Calculated properties

Crystal & Space group & Method & Result \\
\hline
MgSi$_{5}$ & No. 157 & r²SCAN & volume of the unit cell 1558 Å³; number of formula units Z 13 \\
MgHf$_{3}$N & No. 63 & r²SCAN & volume of the unit cell (20 atoms) 355.2 Å³; volume per atom 17.76 Å³ \\
LuYO4 & Cm & MACE-MPA-0 (machine-learned potential) & volume of the unit cell (12 atoms) 152.9 Å³; volume per atom 12.74 Å³ \\
C6H4N2S2 & P212121 & r2SCAN+rVV10 & volume of the unit cell (56 atoms) 670.3 Å³; volume per atom 11.97 Å³ \\